Task: estimate the r2SCAN meta-GGA result for Ba<sub>2</sub>LaSbO<sub>6</sub> [Pn-3].
Answer: density 6.46 g/cm³

Q: What does r2SCAN meta-GGA give for BaAl<sub>2</sub>SiS<sub>6</sub> [P1] (remark: signs depend on the cell's orientation)?
A: The Pockels coefficient (r32) is 1.35 pm/V, the Pockels coefficient (r12) is -1.34 pm/V, the Pockels coefficient (r61) is -1.32 pm/V, the Pockels coefficient (r51) is 0.88 pm/V, the Pockels coefficient (r23) is -0.72 pm/V and the Pockels coefficient (r42) is -0.66 pm/V.

Q: What does r2SCAN+U give for Sc<sub>2</sub>CrVO<sub>6</sub> (scandium chromium vanadium oxide) [R3]?
A: The gap slope with pressure is -4.1 meV/GPa, the calculated gap slope with log volume is 0.83 eV, the calculated least direct gap slope with log volume is 0.83 eV, the log moment slope with log volume is 0.23 and the hydrostatic bulk modulus is 201 GPa.

Q: What does r2SCAN+rVV10 give for TlH<sub>2</sub>SI [Pmma]?
A: The exfoliation energy is 16.5 meV/Å², the exfoliation energy is 77 meV/atom, the layer ionisation energy is 4.43 eV and the layer electron affinity is 1.53 eV.

Task: estimate the r2SCAN+rVV10 result for Ag<sub>3</sub>Ru(NH<sub>3</sub>)<sub>6</sub>(CN)<sub>6</sub>·2H<sub>2</sub>O [P-1].
Answer: electrons per atom (filled shells, Ag 4d) 9.7, band centre from the valence band top (filled shells, Ag 4d) -3.11 eV, electrons per atom (filled shells, Ru 4d) 6.5, band centre from the valence band top (filled shells, Ru 4d) -1.68 eV, electrons per atom (filled shells, C 2p) 2.6 and band centre from the valence band top (filled shells, C 2p) -3.76 eV

Task: estimate the r2SCAN+rVV10 shifted to the HSE06 gap result for RhTeI [C2/m].
Answer: refractive index at 589 nm (nearly perpendicular to the bc plane) 3.57, refractive index at 589 nm (at 3° from c) 5.00 and refractive index at 589 nm (along b) 5.17

Task: estimate the r2SCAN+rVV10 with HSE06 band edges result for R-3m RbLaO2(10-14) on P-3m1 Pr2O2S(01-11) (remark: 4f levels left out).
Answer: valence offset (film less substrate) -0.544 eV and conduction offset (film less substrate) 0.326 eV

Task: estimate the r2SCAN meta-GGA result for Ba<sub>3</sub>RuO<sub>6</sub> (barium ruthenium oxide) [C2/m].
Answer: magnetic moment 0.00 μB per atom

Task: estimate the r2SCAN meta-GGA result for TiAs2O7 [C2/c] (at 300 K).
Answer: median free path (heat carriers) 41 nm, median speed (heat carriers) 3.1 km/s and median lifetime (heat carriers) 12 ps

Task: estimate the r2SCAN meta-GGA result for CaY<sub>4</sub>S<sub>7</sub> (calcium yttrium sulfide) [Cm].
Answer: spontaneous polarisation 31.0 μC/cm², switching barrier upper bound 32.6 meV/atom, polar well depth upper bound 13.7 meV/atom, ideal switching field upper bound 29.5 MV/cm and non-polar reference's energy above the crystal 13.7 meV/atom

Task: estimate the DFT-LDA result for Co<sub>2</sub>ZrGe<sub>2</sub> (cobalt zirconium germanide) [I4/mmm] (+1.6% (110) biaxial strain, out-of-plane dimension fixed).
Answer: density of states within about 0.2 eV of the Fermi level 0.630 states/eV per atom, energy relative to the unstrained cell 9.594 meV/atom and mean in-plane stress, positive in tension 6.626 GPa

Task: estimate the the study of doping limits (r2SCAN, against HSE06's band edges) result for Mg4HgS5 [R3m].
Answer: n-type doping limit below the conduction-band bottom 0.154 eV

Q: What does r2SCAN+rVV10 give for Pt(NH<sub>3</sub>)<sub>2</sub>(OH)Cl·H<sub>2</sub>O [P2<sub>1</sub>/c]?
A: The electrons per atom (filled shells, N 2p) is 4.2, the band centre from the valence band top (filled shells, N 2p) is -6.85 eV, the electrons per atom (filled shells, H 1s) is 0.4, the band centre from the valence band top (filled shells, H 1s) is -7.67 eV, the electrons per atom (filled shells, Pt 5d) is 8.5 and the band centre from the valence band top (filled shells, Pt 5d) is -1.61 eV.

Task: estimate the r2SCAN+rVV10 result for Os2SiS3 [P-1].
Answer: density 8.92 g/cm³, energy above competing phases 97 meV/atom and cohesive energy 5.63 eV/atom

Task: estimate the r2SCAN+rVV10 result for the (100) facet of K<sub>2</sub>AuSb (potassium gold antimonide) [Cmcm] (top layer K, then AuSb).
Answer: outer atoms move out from slab middle (K) -0.08 Å

Task: estimate the HSE06 hybrid DFT result for MnAg3Se4 [I-42m] (spins alternating (110) planes).
Answer: largest spin moment on one atom 3.456 μB

Task: estimate the DFT (PBEsol) result for CsNa<sub>2</sub>As (cesium sodium arsenide) [Fm-3m] (remark: doubtful).
Answer: mean electronic relative permittivity 10.12 and long-wavelength refractive index (mean over directions) 3.182

Q: What does r2SCAN+rVV10 and r2SCAN give for RbBi2Br7 [P-1]?
A: The strongest infrared line is 131 cm-1, the strongest infrared line's intensity is 213 km/mol, the total infrared intensity is 1407 km/mol and the highest polar longitudinal frequency is 206 cm-1.

Task: estimate the r2SCAN+U result for Ba<sub>3</sub>ZnFe<sub>2</sub>O<sub>9</sub> (barium zinc iron oxide) [P-3m1].
Answer: width of hyperbolic range 0.00 eV and mean interband ε2 from 800 to 2500 nm 15

Task: estimate the r2SCAN meta-GGA result for delafossite LuAgO<sub>2</sub> (T = 600 K).
Answer: lattice thermal conductivity 5.0 W/(m K), isotopically pure lattice thermal conductivity 5.0 W/(m K), lattice thermal conductivity in 100 nm grains 3.8 W/(m K), lattice thermal diffusivity 2.0 mm²/s, isochoric heat capacity 2.53 MJ/(m³ K) and heat capacity weighted anharmonic linewidth percent of frequency 6.3

Q: What does r2SCAN+rVV10 give for BaLaCuTe<sub>3</sub> (barium lanthanum copper telluride) [Pnma] (T = 300 K)?
A: The median speed (heat carriers along the best direction) is 1.2 km/s and the median lifetime (heat carriers along the best direction) is 11 ps.

Task: estimate the r2SCAN meta-GGA result for Ba<sub>3</sub>HfTi<sub>2</sub>O<sub>9</sub> (barium hafnium titanium oxide) [P-3m1] (remark: has imaginary modes).
Answer: most imaginary phonon frequency -111 cm-1 and highest phonon frequency 783 cm-1

Task: estimate the r2SCAN meta-GGA result for the La-Co-Al compound LaCoAl<sub>4</sub> [Pmma].
Answer: density 4.69 g/cm³, energy above competing phases -2 meV/atom, cohesive energy 4.34 eV/atom and states at Fermi level 0.20 per eV per atom
As measured, it has a density of 4.61 g/cm³ (orthorhombic).

Task: estimate the r2SCAN meta-GGA result for Cu<sub>3</sub>AsTe<sub>4</sub> [I-42m].
Answer: magnetic moment 0.00 μB per atom

Task: estimate the r2SCAN+rVV10 result for Y2Rh2In [Immm].
Answer: formation energy -0.85 eV per atom

Q: What does r2SCAN+U give for monoclinic KTi₂F₇ [P2/m, monoclinic]?
A: The shear modulus is 38.9 GPa, the Young's modulus is 101 GPa, the Poisson ratio is 0.30, the density is 3.34 g/cm³, the hydrostatic bulk modulus is 81.5 GPa and the universal anisotropy index is 2.0.

Q: What does r2SCAN+rVV10 give for TiRuTeO<sub>7</sub> [Pmn2<sub>1</sub>]?
A: The largest atomic moment is 0.98 μB, the magnetisation is 0.00 T, the size of the spin polarisation at Fermi level is 0.00 % and the lead of parallel spins over the best other order is -18 meV per magnetic atom.

Task: estimate the r2SCAN meta-GGA result for the La-Pt-Cu compound La<sub>3</sub>PtCu<sub>3</sub> [Imm2].
Answer: interband ε2 (0.5 eV) 81, interband ε2 (0.75 eV) 57, interband ε2 (1 eV) 45, interband ε2 (1.25 eV) 28, interband ε2 (1.5 eV) 19 and interband ε2 (2 eV) 11

Task: estimate the r2SCAN meta-GGA result for MoNi14Ga [P4/mmm].
Answer: resistivity times mean free path along worst axis 19.0 ×10⁻¹⁶ Ω m² and spin polarisation of current 30 %

Q: What does r2SCAN+rVV10 give for Cs<sub>4</sub>HgAs<sub>2</sub> (cesium mercury arsenide) [R-3m]?
A: The gap slope with pressure is 126 meV/GPa, the calculated gap slope with log volume is -1.79 eV, the calculated least direct gap slope with log volume is -2.70 eV and the hydrostatic bulk modulus is 14.2 GPa.

Task: estimate the HSE06 hybrid DFT result for ScSb [P63/mmc].
Answer: calculated band gap with spin-orbit coupling 0.00 eV

Q: What does DFT-LDA give for BaPdGe<sub>3</sub> (barium palladium germanide) [I4mm] (uniaxial strain ∥ [110]: -3%)?
A: The volume is 20.5 Å³ per atom.